Calculated properties

LiSr₁₅(O₂)₁₆ (Cm)
functional: r2SCAN0
volume of the conventional unit cell: 1308 Å³
number of atoms in the cell: 96

MnBr₂ (Pna2₁)
functional: r2SCAN+U+rVV10
volume of the conventional unit cell: 371.2 Å³
number of formula units Z: 4
volume per atom: 30.93 Å³